DFT results

Calculations on hexagonal SnSiO4 (P63mc) with GGA-PBEsol yield a cell volume V of 268.9 Å³, a number of formula units Z of 2 and a volume per atom of 22.41 Å³.
Calculations on rhombohedral In2Al5P3As4 (R3m) with GFN1-xTB (tight binding) yield a unit cell volume (hexagonal axes, 42 atoms) of 959.3 Å³.